First-principles data

Within hybrid DFT (HSE06), Au2CuAgS8 [P2] is found to have a cell volume V of 243.4 Å³ and a number of formula units Z of 1.
Within DFT (r2SCAN), MgCdSi2P4 [I-4] is found to have a unit cell volume of 336.7 Å³ and a number of formula units Z of 2.
Within DFT-PBEsol, Ca2CuO2Br [R-3m] is found to have a conventional cell volume (hexagonal axes) of 335.9 Å³, a number of formula units Z of 3 and a volume per atom of 18.66 Å³.
Within DFT-PBEsol, BeHg4STe4 [Imm2] is found to have a cell volume of 594.3 Å³ and a number of atoms in the cell of 20.
Within DFT-PBEsol, Na4MgZnCl4Br4 [Immm] is found to have a unit-cell volume (28 atoms) of 708.7 Å³.
RbCsSc2S4 [P-6m2] was studied in PET-MAD-S 1.6 (machine-learned potential), where its cell volume V equals 200.9 Å³ and its number of atoms in the cell equals 8.
WMo [Amm2] was studied in DFT-PBEsol, where its volume of the unit cell equals 186.1 Å³, its number of atoms in the cell equals 12 and its volume per atom equals 15.51 Å³.
Pb5HgS6 [P-3m1] was studied in DFT (r2SCAN), where its unit cell volume equals 307.4 Å³, its number of formula units Z equals 1 and its volume per atom equals 25.61 Å³.